formula	space group	method	unit cell volume [Å³]	number of formula units Z	volume per atom [Å³]
Al3RuHf3Si2	P-62m, no. 189	DFT-r2SCAN	148.0	1	16.45